PBE+D3(BJ) run on TiSSe [P3m1], sheet, 1 layer finished: energy of cleavage = 0.5 J m-2